Calculated properties

GaTi$_{3}$C (Cmcm) | r2SCAN | total magnetic moment 0.00 μB/formula unit
Ni$_{2}$NdP$_{2}$ (I4/mmm) | HSE06 (remark: other calculations of this phase find no net moment) | total magnetic moment 3.02 μB/formula unit